Computed values

Crystal	Symmetry	Case	Functional	Result
In3Se2S	P3m1	As substituting for Se (site 1 of 4), 1 in 12	rVV10	computed E_gap (HOMO-LUMO) 0.000 eV
ZrTi2Sn2Se10	-	Ga substituting for Sn in a sheet, 1 in 6	DFT (PBEsol)	computed E_gap (HOMO-LUMO) 0.000 eV
GaIn5Sb6	No. 3	-	r2SCAN+D3(BJ)	computed E_gap (HOMO-LUMO) 0.023 eV
FeMn2O6Ta	No. 146	neutral Mn vacancy (site 2 of 2), cell size N_atoms = 40	DFT (PBEsol)	computed E_gap (HOMO-LUMO) 0.069 eV
Pb5S5SeSn	No. 6	neutral S vacancy (site 3 of 5), cell size N_atoms = 24	evGW0@r2SCAN	computed E_gap (HOMO-LUMO) 0.199 eV
Pb8S5Se5Sn2	No. 2	Ga dopant on a Sn site, on 1 of 4 sublattice sites	hybrid DFT (HSE06)	computed E_gap (HOMO-LUMO) 0.000 eV
Cd2S3SeZn2	No. 42	As dopant on a S site (site 2 of 2), on 1 of 12 sublattice sites	r2SCANh	computed E_gap (HOMO-LUMO) 0.923 eV; total spin magnetic moment of the cell 1 μ_B; largest atomic spin magnetic moment 0.343 μ_B
AlAsInSb	No. 160	neutral antisite Sb on the Al sublattice, cell size N_atoms = 28	optB88-vdW	computed E_gap (HOMO-LUMO) 0.000 eV